Computed values

Crystal  Space group  Method  ħω_p [eV]  √⟨v_F²⟩ [×10⁵ m/s]  Electrical resistivity times electron MFP [×10⁻¹⁶ Ω m²]  Smallest principal plasma frequency [eV]  ħω_p (max) [eV]  Best-axis ρλ [×10⁻¹⁶ Ω m²]
Th-Au-Zn compound Th<sub>2</sub>Au<sub>3</sub>Zn  Imm2, No. 44  r2SCAN meta-GGA  3.88  4.80  16.5  3.20  4.75  11.1